Formula & Symmetry & Case & Method & Cell efficiency under the laser at 638 nm [%] & Open-circuit voltage under the laser at 638 nm [V] & Short-circuit current per watt under the laser at 638 nm [mA/W] & Fill factor under the laser at 638 nm [%] \\
\hline
Bi3InSe6 & Pm & light: 638, lifetime: 1, gap: HSE06, bands: semilocal & a photovoltaic cell's simulation (drift-diffusion, with HSE06's gap and AMSET on r2SCAN's bands) & 9.4 & 0.30 & 511 & 62 \\